calcium silver vanadium oxide CaAgVO4 [Pnma, #62], temperature: 300 K by DFT-r2SCAN -> isochoric heat capacity 2.35 MJ/(m³ K)
AlPO4 [I-4, #82], temperature: 300 K by DFT-r2SCAN -> isochoric heat capacity 1.62 MJ/(m³ K)
CaO3 [Aea2], at 300 K by DFT-r2SCAN -> isochoric heat capacity 2.63 MJ/(m³ K)
Mn(SeO4)2 [C2/m], at 300 K by r2SCAN+rVV10 -> isochoric heat capacity 2.20 MJ/(m³ K)